First-principles data

* Rb3Sr2UO6 (space group C2/m, no. 12): r2SCAN+U U rms displacement from equilibrium along a, ⟨u_a²⟩^(1/2), at 298 K 0.063 Å, rms displacement of U along the b axis at 298 K 0.063 Å, rms vibrational amplitude of uranium in the c direction at 298 K 0.074 Å, O rms displacement from equilibrium along a, ⟨u_a²⟩^(1/2), at 298 K 0.091 Å, rms displacement of O along the b axis at 298 K 0.092 Å, rms vibrational amplitude of oxygen in the c direction at 298 K 0.096 Å
* CaSc2Se4 (space group P2/m, no. 10), at 300 K: r2SCAN+rVV10 a-axis lattice thermal conductivity 6.3 W/(m K), lattice thermal conductivity κl in the b direction 7.8 W/(m K), LTC along the c-axis 4.2 W/(m K)
* SrLa3Al8 (space group P3m1, no. 156): PBEsol lowest ω_opt(Γ) (< 0 if imaginary) 88.46 cm⁻¹, e-ph resistivity at 300 K (I ∥ ab) 68.29 μΩ cm, phonon-limited resistivity along the c axis at 300 K 62.14 μΩ cm, total EPC strength λ 0.523, electronic MFP λe (T = 300 K) 3.483 nm
* NbSi3C4 (space group Cm, no. 8): PBEsol atomic volume 11.3 Å³/atom
* CdSe/Al0.6875Ga0.3125P0.125Sb0.875 on GaSb(110): HSE06 with spin–orbit coupling valence band offset ΔEv (positive if lower in Al0.6875Ga0.3125P0.125Sb0.875) -1.233 eV, calculated band gap of CdSe 1.389 eV, calculated band gap of Al0.6875Ga0.3125P0.125Sb0.875 1.313 eV
* Sc4SnC2Se (space group P-6m2): r2SCAN atomic volume 17.4 Å³/atom
* Ho6WO12 (space group R-3, no. 148), at 300 K: r2SCAN 50% thermal conductivity accumulation frequency at 100 nm grain size 62 cm⁻¹, 90% thermal conductivity accumulation frequency at 100 nm grain size 234 cm⁻¹
* NaCdSb(001) surface (space group Pnma, no. 62), top layer Na, then Sb, from the bulk band edges: r2SCAN+rVV10 surface ionization potential 3.41 eV